Simulation summary

compound  symmetry  case  method  remark  result
KDyP2O7·2H2O  P21/c  -  DFT (r2SCAN)  4f levels left out  calculated bandgap energy 5.5 eV
K4(Se2)(SeH)2  C2/m  -  r²SCAN+rVV10  -  electric field gradient Vzz at H 1.75 ×10²¹ V/m²; asymmetry parameter η of the H EFG tensor 0.06; H quadrupolar coupling magnitude 0.121 MHz; frequency of the uppermost H NQR line 0.093 MHz
SrSeO3  P2_1/c  Cl-for-O substitution (ClO), site 4e at 0.35 -0.06 0.77  r²SCAN+rVV10 with HSE06 band edges  -  trap level Et − Ev (0/+) 2.47 eV; trap depth Ec − Et (0/+) 3.41 eV; trap level Et − Ev (-/0) 3.09 eV; trap depth Ec − Et (-/0) 2.80 eV
Na2MgSn2S6  C2/m  -  DFT (r2SCAN)  -  Mg quadrupolar coupling magnitude 2.53 MHz; frequency of the uppermost Mg NQR line 0.740 MHz; electric field gradient Vzz at Sn 3.40 ×10²¹ V/m²; asymmetry parameter η of the Sn EFG tensor 0.07
CeAg8Se6  R-3  -  DFT (r2SCAN)  -  electric field gradient Vzz at Se 14.0 ×10²¹ V/m²; asymmetry parameter η of the Se EFG tensor 0.89
Tb4PdZn3 (104) surface  P4/mmm  -  the study of a molecule's splitting in DFT (r²SCAN, on a path from the gas that only a learned potential relaxed)  on (104)  r2SCAN activation energy for H2S dissociation from the gas phase 0.00 eV
hexagonal BaCoO3  -  -  DFT (r2SCAN)  -  E_form -2.1 eV atom⁻¹
Pt4Cu7  P-1  -  DFT (r2SCAN)  -  average Bader volume per Pt atom 17.0 Å^3; average Bader volume per Cu atom 10.8 Å^3
W8NbMo  P-1  -3% biaxial strain in the (001) plane  DFT-PBEsol  -  lowest zone-centre optic mode frequency (negative when imaginary) 139.0 1/cm
titanium diantimonide (110) on silica (101) (I-42d)  -  -  r²SCAN+rVV10  -  shortest interfacial contact distance 2.01 Å; interfacial dipole -0.18 eV
Ca4ZnIn3  P4/mmm  -  DFT (r2SCAN)  -  volume-normalised absorption cross-section of a small spherical particle in water over 400–700 nm 25 μm²/μm³; volume-normalised absorption cross-section of a small spherical particle in water over 700–1350 nm 6.6 μm²/μm³
Ag3BiO4  P-43n  (111) surface, ending in O over 3 Ag and, on the other side, ending in Bi over 3 O  DFT (r2SCAN)  -  average surface energy 0.45 J/m2; average of the principal surface stresses (mean of both faces, tension positive) 0.7 N/m
C7H13O8N  P1  -  r²SCAN+rVV10  -  DOS effective mass md* of the conduction band 8.6 m₀; effective density of states at the conduction band edge at 300 K 6.3e+20 cm^-3; energy separation to the next conduction band 0.36 eV; mh 15 m₀; density of states effective mass of holes 16 m₀; valence-band effective DOS at 300 K 1.6e+21 cm^-3
C5H10N2O6  P2_1  -  hybrid DFT (HSE06)  -  calculated bandgap energy 6.6 eV
Zr2Ni4Al3  Cmce  -  DFT (r2SCAN)  -  volume per atom 14 Å^3/atom
C12S2Cl10  C2/c  -  r²SCAN+rVV10  -  nearest-neighbour C–C distance 1.40 Å; dNN(C–Cl) 1.71 Å; dNN(C–S) 1.77 Å
Y3RuPd2  P4/mmm  -  DFT (r2SCAN)  -  interband ε2 at 0.5 eV 39; interband ε2 at 0.75 eV 42; interband ε2 at 1 eV 36; interband ε2 at 1.25 eV 29; interband ε2 at 1.5 eV 18; interband ε2 at 2 eV 13
SrAg2SnSi  I4mm  -  hybrid DFT (HSE06)  -  lowest zone-centre optic mode frequency (negative when imaginary) 54.97 1/cm
TlSnAsSe3  P2_1/m  -  r²SCAN+rVV10  -  dNN(As–Se) 2.57 Å; dNN(Sn–Se) 2.75 Å; dNN(Tl–Se) 3.18 Å
LaIrNi  Imma  -  DFT-PBEsol  -  lowest zone-centre optic mode frequency (negative when imaginary) 78.57 1/cm; electron-phonon coupling constant λ 0.363; electron mean free path at 300 K 4.173 nm
BaIrAl3  Imma  -  DFT (r2SCAN)  -  ρ_calc 6.13 g/cm^3
ZnTiF6  Fm-3m  -  DFT (LDA)  -  calculated minimum direct band gap 4.248 eV
Cs3AgPo  P6_3/m  -  r²SCAN+rVV10  -  DOS at the Fermi level (SOC included) 0.27 per eV per atom
Fe-Co-P metallic glass (12 at.% Co and 10 at.% P, balance Fe)  -  -  DFT (r2SCAN)  a learned potential made the glass; some cells are partly ordered  harmonic cV at 500 K 0.449 kJ/(kg K); harmonic cV at 600 K 0.453 kJ/(kg K)